Computed values

| crystal | space group | case | theory | remark | result | experimental value |
|---|---|---|---|---|---|---|
| hexagonal Ti2Fe3Si | P63/mmc, no. 194 | double counting: fixed, bands: pbesol, kelvin: 600 | PBEsol+DMFT at 600 K with a fixed double counting | - | magnetic-ion PDOS normalized to the total DOS at the poorer DMFT gap edge (0 when the gap is absent or determined by a wide band) 0.00 % | - |
| tetragonal BeSiS3 | P-42m, no. 111 | - | r2SCAN | - | atomic volume 19.0 A^3/atom | - |
| Rb2Tl2RhO6 | C2/m | - | r2SCAN | - | Drude plasma energy ħΩ_p 1.21 eV; RMS Fermi velocity 1.65 ×10⁵ m/s; resistivity–mean free path product (ρλ) 62.6 ×10⁻¹⁶ Ω m²; min. plasma freq. 0.24 eV; maximum plasma frequency 1.50 eV; resistivity–mean free path product along the best axis 40.6 ×10⁻¹⁶ Ω m² | - |
| Ba3P4 | Fdd2 | holes | r²SCAN+SOC | The undoped crystal's own electrons and holes change the coefficient by 10 μV/K or more up to 10¹⁸ per cm³ at 600 K and up to 10¹⁹ at 900 K, and the second set's often at heavier doping and lower temperature too. Those values, of which some even have their sign reversed, hang on the gap, and on giving electrons and holes the same relaxation time. r2SCAN usually makes a gap too narrow. HSE06 gives these bands a gap of 1.09 eV | largest ratio of power factor to scattering time at room temperature with a thermopower of at least 100 μV/K in magnitude 3.7 ×10¹⁰ W/(m K² s) | - |
| rhombohedral K4NiBr6 | R-3c, no. 167 | - | r²SCAN+U+rVV10 | - | total magnetic moment per atom 0.18 μ_B/atom | - |
| orthorhombic Pt3In2As | Cmcm, no. 63 | - | r2SCAN | - | mean Bader effective charge QB of Pt -0.68 e; mean Bader effective charge QB of In 0.88 e; mean Bader effective charge QB of As 0.26 e | - |
| monoclinic Y6C2O | C2/m, no. 12 | - | r²SCAN+rVV10 | - | lightness in the CIE L*a*b* color space 64; a* 2; CIE b* 4; C* value in CIELAB color space 5 | - |
| trigonal NiIr2F9 | P321, no. 150 | - | r²SCAN+U | - | Drude plasma energy ħΩ_p 0.29 eV; RMS Fermi velocity 0.48 ×10⁵ m/s; resistivity–mean free path product (ρλ) 315 ×10⁻¹⁶ Ω m²; min. plasma freq. 0.26 eV; maximum plasma frequency 0.30 eV; resistivity–mean free path product along the best axis 299 ×10⁻¹⁶ Ω m² | - |
| orthorhombic Ca2NiCoN2 | Pmmm, no. 47 | - | r²SCAN+SOC | - | orbital contribution to the Ni magnetic moment with spins oriented along the c axis 0.031 Bohr magnetons; orbital contribution to the Co magnetic moment with spins oriented along the c axis 0.069 Bohr magnetons; μ_orb of Ni (spins ∥ a) 0.033 Bohr magnetons; μ_orb of Co (spins ∥ a) 0.019 Bohr magnetons | - |
| SbSeCl | - | Br atom occupying a Cl lattice site (Br_Cl) in a sheet, 1/12 substitution | r2SCAN | doubtful | IP 6.01 eV | - |
| cubic NaScRuH6 | F-43m, no. 216 | - | r²SCAN+SOC | - | formation energy -0.50 eV per atom | - |
| orthorhombic tungsten dioxydifluoride | Cmcm, no. 63 | - | r²SCAN+rVV10 | - | stiffness coefficient c44 30.7 GPa; stiffness coefficient c55 33.0 GPa; stiffness coefficient c66 51.8 GPa | - |
| chalcopyrite MgSnSb2 | - | at 600 kelvin | r²SCAN+rVV10 | - | 50% thermal conductivity accumulation frequency 25 1/cm; 90% thermal conductivity accumulation frequency 58 1/cm | - |
| tetragonal V2NiRu | P4/mmm, no. 123 | - | r2SCAN | - | V-site Vzz 0.78 ×10²¹ V/m²; quadrupole asymmetry parameter for vanadium 0.55; V quadrupolar coupling magnitude 0.980 MHz; frequency of the uppermost V NQR line 0.203 MHz; Ni-site Vzz -0.29 ×10²¹ V/m²; quadrupole asymmetry parameter for nickel 0.00 | - |
| IrSi (011) [Pnma] on top of Si (100) [Fd-3m] | - | - | r²SCAN+rVV10 with HSE06 band edges | this method failed a lab check: a barrier's change between two metals on one substrate | Schottky barrier Φn 0.72 eV; Schottky barrier Φp 0.39 eV | IrSi on Si: Schottky barrier for electrons = 0.91 eV ((111) face, laterally homogeneous, image-force corrected, I/V), Schottky barrier for holes = 0.13 eV (p-type) |
| NaMn2CrCl8 | P2/m | - | r²SCAN+U shifted to the HSE06 gap | - | refractive index at 589 nm for light polarized along b 1.97; n (λ = 589 nm, E at 24° to a) 2.02; principal index of refraction at λ = 589 nm with vibration direction 23° from c 2.04 | - |
| rhombohedral CaMg2Pd2As2 | R-3m, no. 166 | - | r2SCAN | - | ε2^inter(3 eV) 8.6; ε2^inter(5 eV) 7.9 | - |
| monoclinic NaTlAc2Te4 | P2/m, no. 10 | at 300 kelvin | r²SCAN+rVV10 | - | lattice contribution to the thermal conductivity 0.94 W/m-K; lattice thermal conductivity κ_pure of isotopically pure material 0.95 W/m-K; phonon thermal conductivity for a grain size of 100 nm 0.75 W/m-K; phonon thermal diffusivity 0.88 mm²/s; heat capacity at constant volume (Cv) 1.07 MJ/(m³ K); heat-capacity-weighted anharmonic phonon linewidth as a percentage of frequency 4.4 | - |
| rhombohedral Rb3YCl6 | R-3, no. 148 | - | PBEsol | - | static relative permittivity 6.1 | - |
| Pt6Si5 | P21/m | - | r2SCAN | - | calculated band gap Eg 0.00 eV | - |
| Ag4TeSe5 | I4/m | - | r2SCAN | - | mean atoms-in-molecules (AIM) basin volume for Ag 18.6 Å3; mean atoms-in-molecules (AIM) basin volume for Te 22.1 Å3; mean atoms-in-molecules (AIM) basin volume for Se 24.4 Å3 | - |
| orthorhombic HfTi2Fe3Rh3Ga3 | Imm2, no. 44 | fixed HfTi2Fe3Co3Ga3 cell | r2SCAN | - | average nearest-neighbour interatomic distance 2.494 Å; average distance from the Rh site to its 14 nearest neighbors 2.691 Å | - |
| NaCl-type cadmium(II) selenide | - | - | HSE06+SOC | - | intrinsic S at room temperature (DOS scattering model) -468 μV/K; intrinsic S at T = 600 K (DOS scattering model) -255 μV/K; intrinsic S at T = 900 K (DOS scattering model) -186 μV/K | - |
| CaF2-type cobalt disilicide | - | (110) biaxial strain, ε = +2% | r²SCAN+rVV10 | - | density of states within about 0.2 eV of the Fermi energy 0.335 states/eV per atom; average Fermi velocity 7.551 10⁵ m/s; Drude plasma energy ħω_p averaged over directions 6.449 eV; orientationally averaged ρλ figure of merit 9.458 10⁻¹⁶ Ω m²; strain energy 9.787 meV atom⁻¹; average in-plane stress (tensile positive) 5.766 GPa | unstrained CoSi2 (Fm-3m): plasma energy = 5.8 eV (optical) |